Calculated properties

CoNi₂ in C2/m was studied in r2SCAN, where its mean atoms-in-molecules (AIM) basin volume for Co equals 10.4 Å^3 and its mean atoms-in-molecules (AIM) basin volume for Ni equals 10.7 Å^3. Within r2SCAN+U and HSE06, MnAsO4·H2O in C2/c is found to have a frequency of the strongest IR mode of 3265 cm-1, an infrared intensity IIR of the strongest IR-active phonon of 2940 km/mol, a total intensity of the IR-active modes of 9545 km/mol and a maximum polar LO phonon wavenumber of 3332 cm-1. P on S's site in 2H-SnS2 in P-3m1 was studied in r2SCAN+rVV10 with HSE06 band edges (remark: further charges may be stable), where its no-phonon line energy for electron trapping by the defect in charge state 0 equals 1.17 eV, its reorganisation energy λ for electron capture by a centre of charge 0 equals 0.43 eV, its average phonon energy ⟨ħω⟩ for electron trapping at a defect of charge 0 equals 27 meV, its lower bound to the Huang-Rhys S factor for electron capture at a centre in charge state 0 equals 16.1, its classical electron capture barrier for charge state 0 equals 0.33 eV and its peak photon energy emitted if electron capture by the 0 charge state is radiative equals 0.75 eV. Within r2SCAN, Ca3BN3 in P63/m (at 300 K) is found to have a 50% thermal conductivity accumulation frequency of 84 cm-1 and a 90% thermal conductivity accumulation frequency of 233 cm-1. Within r2SCAN+U, manganochromite (manganese chromite) is found to have a heat of formation of -2.34 eV per atom. Au₈Ga₃ in Cmmm was studied in r2SCAN, where its ρλ figure of merit along the worst transport axis equals 12.5 ×10⁻¹⁶ Ω m². Within r2SCAN+D3, trigonal lithium hexafluorozirconate is found to have a heat of formation of -3.71 eV per atom. MgRh₄Si₆ in I4̄2m was studied in r2SCAN, where its EFG Vzz (Mg) equals 1.96 ×10²¹ V/m², its magnesium electric field gradient (EFG) asymmetry parameter equals 0.00, its magnitude of the Mg quadrupole coupling constant equals 9.41 MHz, its highest Mg NQR frequency equals 2.82 MHz, its EFG Vzz (Rh) equals 2.98 ×10²¹ V/m² and its rhodium electric field gradient (EFG) asymmetry parameter equals 0.99. Within r2SCAN, amorphous yttrium lanthanum oxynitride (La/(Y+La) = 0.3, N/(N+O) = 0.36) (remark: a learned potential made the glass) is found to have a zero-frequency dielectric constant of 24.770. Within r2SCAN, AlFeGa₄ in I4/mcm is found to have a site magnetic moment (max.) of 1.74 Bohr magnetons, a saturation magnetisation μ_0M_s of 0.21 T, a modulus of the electron spin polarization P(EF) of 34 % and an E(lowest non-FM order) − E(FM) of 48 meV per magnetic atom. Within r2SCAN+rVV10 with HSE06 band edges, Ibam SiS2(010) on I41/a SrMoO4(001) is found to have a valence band offset of SiS₂ with respect to SrMoO₄ of 0.938 eV and a conduction band offset of SiS₂ with respect to SrMoO₄ of -0.368 eV. AuGaNi₂ in P4/mmm was studied in r2SCAN, where its bulk elastic modulus equals 185 GPa. Within r2SCAN, Mg4Zn7 in C2/m is found to have an average QTAIM charge of Mg of 1.52 e and an average QTAIM charge of Zn of -0.84 e. Within r2SCAN+rVV10 with HSE06 band edges, Sb on the In site (SbIn) in Ga₂InSb₃ in Cc (Δμ at the growth limit of lowest defect ΔHf) (remark: further charges may be stable) is found to have an energy of formation for net charge +2 with the electron chemical potential at the VBM of 0.90 eV and an energy of formation for net charge +1 with the electron chemical potential at the VBM of 1.14 eV. Within optB86b-vdW, Ti2Mo2C3 in C2/m (remark: doubtful: it includes the strain energy of another functional's geometry) is found to have a heat of formation of -0.64 eV per atom. Within r2SCAN, CoHf₃Zr in Cmmm is found to have an absorptive part of the interband relative permittivity at 3 eV of 15 and an absorptive part of the interband relative permittivity at 5 eV of 8.7.